DFT results

PBE+D3(BJ) predicts that a sheet of GeSSe in P3m1, #156 (1 ML) has a cleaving energy of 0.37 J/m^2.
vdW-DF gives a sheet of Sn2MoS6 in C2/m, #12 (1 ML) a cleaving energy of 0.32 J/m^2.
SevenNet-0+D3(BJ) (machine-learned potential) predicts that a sheet of ordered In0.5Ga0.5Te in P6_3mc, #186 (2-layer slab) has a cleaving energy of 0.32 J/m^2.
PET-OMat-S+D3(BJ) (machine-learned potential) predicts that a sheet of WSSe in Cm (2 layers) has a cleaving energy of 0.56 J/m^2.
SevenNet-0+D3(BJ) (machine-learned potential) predicts that a sheet of SnZrSSe3 in Cm, #8 (2-layer slab) has a cleaving energy of 0.34 J/m^2.
DFT (LDA) predicts that a sheet of rhombohedral BN (3-layer slab) has a cleaving energy of 0.16 J/m^2.
PBE+D3(BJ) predicts that a sheet of ordered W0.5Mo0.5Se2 in C2/m, #12 (1 ML) has a cleaving energy of 0.56 J/m^2.
PBEsol+D3(BJ) predicts that a sheet of InSbSe3 in R3m, #160 (2-layer slab) has a cleaving energy of 0.67 J/m^2.
PBE+D3 predicts that a sheet of 2H-SnS2 in P-3m1, #164 (1 ML) has a cleaving energy of 0.27 J/m^2.
BLYP+D3 predicts that a sheet of SnSSe in P3m1 (1 layer) has a cleaving energy of 0.43 J/m^2.
PET-OMat-S+D3(BJ) (machine-learned potential) predicts that a sheet of ordered Bi2S0.5Se2.5 in Pm, #6 (1 ML) has a cleaving energy of 0.35 J/m^2.
r²SCAN+rVV10 gives a sheet of MoWSeTe3 in P2_1/m, #11 (2-layer slab) a cleaving energy of 0.35 J/m^2.
rev-vdW-DF2 predicts that a sheet of SnPbO2 in P4/nmm (3 layers) has a cleaving energy of 0.35 J/m^2.
PBE+D3(BJ) predicts that a sheet of ReSSe in R3m (1 layer) has a cleaving energy of 0.62 J/m^2.
PBE+D3(BJ) gives a sheet of 1T-SnSe2 in P-3m1 (4 layers) a cleaving energy of 0.37 J/m^2.
PET-MAD-S 1.6+D3(BJ) (machine-learned potential) gives a sheet of SiSSe in P3m1, #156 (1 ML) a cleaving energy of 0.35 J/m^2.